r²SCAN run on Eu3VO5(OH)3 (P21/m), 151Eu Mössbauer spectrum finished: mean isomer shift against EuF3 = -3.1 mm/s
r²SCAN run on Eu2ScNbO7 (Imma), 151Eu Mössbauer spectrum finished: mean isomer shift against EuF3 = 0.1 mm/s